{"compound": "PdCaGe3", "space_group": "I4mm, #107", "method": "ab initio molecular dynamics (r²SCAN, at a learned potential's melting point)", "enthalpy of fusion from ab initio molecular dynamics [kJ/mol]": 89.5, "volume change on melting [%]": 6.4, "V_solid at the calculated melting point Tm (ab initio MD) [A^3/atom]": 20.79, "mass density of the liquid phase from first-principles molecular dynamics at the computed melting point [g cm⁻³]": 5.47, "average atomic diffusion coefficient in the melt at the calculated melting point (AIMD) [10⁻⁵ cm²/s]": 1.5, "AIMD density of states at the Fermi level of the liquid at the calculated melting point [per eV and atom]": 0.39}
{"compound": "Al10Ru2Sm", "space_group": "Cmcm, #63", "method": "ab initio molecular dynamics (r²SCAN, at a learned potential's melting point)", "enthalpy of fusion from ab initio molecular dynamics [kJ/mol]": 360, "volume change on melting [%]": 9.7, "V_solid at the calculated melting point Tm (ab initio MD) [A^3/atom]": 17.41, "mass density of the liquid phase from first-principles molecular dynamics at the computed melting point [g cm⁻³]": 4.16, "average atomic diffusion coefficient in the melt at the calculated melting point (AIMD) [10⁻⁵ cm²/s]": 2.0, "AIMD density of states at the Fermi level of the liquid at the calculated melting point [per eV and atom]": 0.44}